Calculated properties

According to r2SCAN+rVV10, CsPbAs (Imm2) has a magnetic moment of 0.00 μB per formula unit. According to LDA+U, BaFeO3 (No. 221) has a magnetic moment of 4.00 μB per formula unit.